Simulation summary

crystal	functional	interfacial work of separation [J m-2]	shortest interfacial contact distance [Å]	ΔΦ (ZrSi relative to PdCoO2) [eV]
ZrSi(010) (Cmcm) deposited on PdCoO2(01-12) (R-3m), coincidence cell 3	r²SCAN+rVV10	2.49	1.69	-0.486